DFT results

a film of NaCl-type InTe (111) on tetragonal BaCu2O2 (100) was studied in r2SCAN+rVV10, where its closest atomic contact across the interface equals 2.14 Å and its interface dipole potential equals 0.88 eV.
Within DFT-r2SCAN, Y6Pt13Al4 (space group Im-3m, cubic) is found to have an ε_2^inter(0.5 eV) of 60, an ε_2^inter(0.75 eV) of 37, an ε_2^inter(1 eV) of 32, an ε_2^inter(1.25 eV) of 41, an ε_2^inter(1.5 eV) of 32 and an ε_2^inter(2 eV) of 13.
Within rev-vdW-DF2, FeC4O4 (space group Ibam, orthorhombic) (+1% [100] uniaxial strain) is found to have a volume per atom of 14.2 Å³ per atom.
Within OFR2, Al6PAs4Sb (space group Pmm2, orthorhombic) is found to have a volume per atom of 23.3 Å³ per atom.